## TlSbSe (Cm)
rev-vdW-DF2 results
unit cell volume (Z = 4): 386.2 Å³

## orthorhombic CdGa3P5Si (C222_1)
r2SCAN results
conventional cell volume: 825.6 Å³
number of formula units Z: 4

## orthorhombic O5V2Zr (Cmcm)
r2SCAN+U results
unit cell volume (Z = 4): 395.8 Å³

## trigonal C2Ge5Si (P3m1)
vdW-DF results
unit-cell volume: 302.2 Å³
number of formula units Z: 2

## CoAg3 (Pm-3m)
MACE-MPA-0 (machine-learned potential) results
remark: not the ground state
volume of the conventional unit cell: 65.96 Å³
number of atoms in the cell: 4

## rhombohedral BiSbSe3 (R3m)
PBE+D3(BJ) results
unit cell volume (hexagonal axes): 406.7 Å³
number of formula units Z: 3

## tetragonal O6Pb2SnTi (P4/mmm)
PBEsol results
unit cell volume: 127.8 Å³
number of atoms in the cell: 10
volume per atom: 12.78 Å³

## Ni2AuCu3 (P4/mmm)
OFR2 results
conventional cell volume (6 atoms): 71.66 Å³

## monoclinic HgS2Zn (P2_1/m)
rev-vdW-DF2 results
unit cell volume: 188.7 Å³
number of formula units Z: 2

## V2MoO8 (Cmm2)
PBEsol results
cell volume (22 atoms): 282.4 Å³

## cubic Ca6HfO8 (Fm-3m)
HSE06 results
volume of the unit cell (Z = 4): 867.6 Å³

## orthorhombic germanous oxide (Cmce)
rev-vdW-DF2 results
volume of the unit cell: 240.9 Å³
number of formula units Z: 8
volume per atom: 15.05 Å³

## Mg2GeO4 (Cmc21)
SevenNet-0 (machine-learned potential) results
volume of the conventional unit cell: 272.3 Å³
number of formula units Z: 4

## orthorhombic AlCdSbTe (Pca2_1)
r2SCANh results
volume of the conventional unit cell: 509.4 Å³
number of formula units Z: 4
volume per atom: 31.84 Å³

## tetragonal CoSc2 (I4/mcm)
PET-OMATPES (a learned potential that was trained on r2SCAN), at its own relaxed structure and not DFT's results
unit cell volume: 220.0 Å³
number of atoms in the cell: 12

## tetragonal Cu2NaPSe4 (I-42m)
HSE06 results
unit-cell volume (16 atoms): 363.7 Å³